First-principles data

time-dependent r2SCAN predicts that Re₃Ir (#194) has a main peak of electron energy loss by TDDFT of 29.5 eV.